Simulation summary

We ran r²SCAN on Co4Tc3Ge [No. 139] and found that its volume of the unit cell is 200.5 Å³, its number of formula units Z is 2 and its volume per atom is 12.53 Å³.
When LaHgAsO [P4/nmm] is calculated with MACE-MPA-0 (machine-learned potential), the cell volume is 163.0 Å³ and the number of formula units Z is 2.
We ran r2SCAN+rVV10 on ZrTh2Sr3As6 [No. 12] and found that its cell volume (Z = 2) is 667.4 Å³.
We ran MACE-MPA-0 (machine-learned potential) on Al8RhNiIr2 [No. 21] and found that its unit-cell volume (Z = 2) is 382.0 Å³ and its volume per atom is 15.92 Å³.
When Cu4Np2As5 [No. 139] is calculated with r²SCAN, the volume of the conventional unit cell (22 atoms) is 398.6 Å³ and the volume per atom is 18.12 Å³.
When BeCaBaSb2 [No. 36] is calculated with PET-MAD-S 1.6+D3(BJ) (machine-learned potential), the conventional cell volume (Z = 4) is 587.1 Å³ and the volume per atom is 29.35 Å³.
When SrNb2O6 (strontium metaniobate) [No. 60] is calculated with HSE06, the unit cell volume is 484.2 Å³ and the number of atoms in the cell is 36.
When Sb2RuAlO6 [C2/m] is calculated with PET-OMat-S (machine-learned potential), the cell volume V is 243.2 Å³ and the number of atoms in the cell is 20.
When PtNi5Fe4 [No. 38] is calculated with PET-OMat-S (machine-learned potential), the volume of the unit cell (20 atoms) is 233.4 Å³.
When Cs2PdCl6 [Fm-3m] is calculated with LDA, the volume of the conventional unit cell (36 atoms) is 951.4 Å³.
When Ni (nickel) is calculated with PET-OMat-S (machine-learned potential), the volume of the unit cell is 43.06 Å³ and the number of atoms in the cell is 4.
We ran PET-OMat-S (machine-learned potential) on W2CaBaO8 [No. 82] and found that its volume of the unit cell (24 atoms) is 376.2 Å³.
When AuNb2TaC2S [No. 160] is calculated with r²SCAN, the cell volume V (hexagonal axes, Z = 3) is 298.4 Å³.
We ran PBEsol on Hg6Si2O7 [No. 12] and found that its volume of the unit cell (30 atoms) is 505.4 Å³.
We ran SevenNet-0 (machine-learned potential) on WGeSiO6 [No. 3] and found that its conventional cell volume is 165.4 Å³ and its number of atoms in the cell is 9.
When CuRuFeMnTi2 [No. 129] is calculated with r²SCAN, the unit cell volume (24 atoms) is 325.7 Å³.